Simulation summary

Fe3Ir2 (C2/m) by r2SCAN -> modulus of the Fe atomic spin moment with SO coupling 3.01 Bohr magnetons
PtPdNi2Si2 (P4mm) by LAK -> atomic volume 13.1 A^3/atom
TlCaAcCl6 (P-31c) by r²SCAN+rVV10 -> calculated band gap 4.85 eV
antiperovskite Sr3SnO (Pm-3m), p-type transport by HSE06 with spin–orbit coupling -> Seebeck coefficient at room temperature and a carrier concentration of 1e+19 cm⁻³ 77 μV/K, Seebeck coefficient at room temperature and a carrier concentration of 1e+20 cm⁻³ 38 μV/K
CaSbF5 (P21/c) by r2SCAN -> highest polar LO phonon frequency 555 1/cm
Gd3CoNi (C2/m) by r2SCAN -> magnetic moment on the cobalt atom -1.43 Bohr magnetons, magnetic moment on the nickel atom -0.16 Bohr magnetons
Mg2Co2AgZn5 (P4/mbm) by r2SCAN -> atomic volume 14.9 A^3/atom
zinc-blende AlAs (F-43m), migration of the Ge interstitial, q = 0 by HSE06 -> 3D migration barrier 0.66 eV
hexagonal Ta2GaC(0001)/tetragonal platinum(II) sulfide (101) stack by r²SCAN+rVV10 -> shortest interatomic distance across the interface 2.35 Å, interface dipole -0.29 eV
Zn4MnSe4Te (I-4) by r²SCANh -> magnetic moment 0.50 Bohr magnetons per atom
Li4Nd3Ge4 (Immm) by r2SCAN -> C44 36.0 GPa, C55 52.8 GPa, C66 63.4 GPa
YPd4In3 (P4/mmm) by r2SCAN -> G 37.0 GPa, tensile modulus 101 GPa, transverse contraction ratio 0.36, mass density 9.70 g cm⁻³, inverse volume compressibility 121 GPa, universal elastic anisotropy (AU) 0.82
Pd4Cu3Au (Pmma) by r2SCAN -> unscreened intraband plasma energy 4.91 eV, lowest of the three principal unscreened plasma energies 4.34 eV, localized surface plasmon resonance quality factor −ε1/ε2 at 633 nm 0.44, fraction of incident sunlight absorbed by an opaque specimen 34 %, visible light transmittance of a 10 nm film 27 %, width of the hyperbolic region 0.00 eV
olivine-type LiScSiO4 by r2SCAN -> calculated hydrostatic deformation potential of the lowest direct gap (dE/d ln V) -3.09 eV, inverse volume compressibility 113 GPa; vs experiment: bulk modulus 118 GPa (olivine, single crystal, 300 K, isothermal, K' fixed at 4, high-pressure X-ray diffraction)
Gd3ZnAlS7 (P63) by HSE06 -> high-frequency relative permittivity 6.06, refr. index 2.46, linear birefringence 0.054, R (below Eg) 0.178, electronic polarisability 38.6 Å³ per formula unit
hafnon (HfSiO4), Ti_Si defect, at the chemical potential limit most favorable to the defect by r²SCAN with HSE06 band edges (remark: further charges may be stable) -> formation energy (charge 0, Fermi level at VBM) 1.00 eV, formation energy (charge -1, Fermi level at VBM) 6.71 eV, formation energy (charge -2, Fermi level at VBM) 13.54 eV